Ga3PAs2 (space group I-4m2), +1.2% biaxial strain in the (001) plane by DFT (r2SCAN) => lowest optical phonon frequency at Γ (imaginary shown as negative) 85.04 cm-1, average lattice thermal conductivity at room temperature 34.17 W/mK, lattice thermal conductivity κ_⊥ (normal to c) at room temperature 37.47 W/mK, κ_l,avg (300 K, no isotope scattering) 34.97 W/mK
zirconium sulfide (ZrS₃) (space group P2₁/m), +1.5% uniaxial strain along [100] by GFN1-xTB (tight binding) (remark: doubtful: it relaxed to a cell whose proportions differ from the given one's by over 8%) => lowest optical phonon frequency at Γ (imaginary shown as negative) 78.19 cm-1
ε-Ag3Sn (space group Pmmn), +2% biaxial strain in the (001) plane by DFT (PBEsol) => lowest optical phonon frequency at Γ (imaginary shown as negative) 63.92 cm-1
Nb-Cu compound NbCu₃ (space group P4/nmm) by DFT (r2SCAN) => lowest optical phonon frequency at Γ (imaginary shown as negative) 69.77 cm-1